Calculated properties

crystal; symmetry; system; method; remark; result
Sn2Cu2HfY; P-3m1; -; r²SCAN; -; theoretical band gap 0.0 eV
RhTl2Li3O6; C2/m; -; r2SCAN + spin-orbit coupling; -; r²SCAN energy gap with spin-orbit interaction 0.90 eV
Mn5CoS8; F-43m; -; r²SCAN; -; "C_abs/V of a small sphere in water (400–700 nm) 14 μm²/μm³; C_abs/V of a small sphere in water (700–1350 nm) 10 μm²/μm³"
TaFr2Po3O12; R-3m; -; r²SCAN; -; "imaginary part of the interband dielectric function at 0.5 eV 0.27; imaginary part of the interband dielectric function at 0.75 eV 2.5; imaginary part of the interband dielectric function at 1 eV 4.1; imaginary part of the interband dielectric function at 1.25 eV 2.1; imaginary part of the interband dielectric function at 1.5 eV 2.8; imaginary part of the interband dielectric function at 2 eV 2.6"
LaZnGeI; R-3m; +2.4% biaxial strain in the (0001) plane; PET-OMat-S+D3(BJ) (machine-learned potential); -; "E_strained − E_unstrained 9.083 meV atom⁻¹; mean in-plane stress σ∥ (positive = tensile) 2.062 GPa"
θ-Al2O3; C2/m; Mg on Al's site next to a vacancy of O; r²SCAN; -; E(+/-) - E_VBM 2.88 eV
InZn3CuS5; P1; zinc vacancy (V_Zn), site 1a at 0.99 0.4 0.79, in the growth that favours it most; r2SCAN with HSE06 band edges; further charges may be stable; formation energy ΔEf with the Fermi level at the center of the bandgap 0.71 eV
AlGaCu2O4; P-3m1; substitutional nitrogen impurity at the oxygen site (N_O), site 2d at 1/3 2/3 0.09, in the growth that favours it most; r2SCAN with HSE06 band edges; further charges may be stable; "formation energy (charge 0, Fermi level at VBM) 3.68 eV; formation energy (charge -1, Fermi level at VBM) 4.38 eV"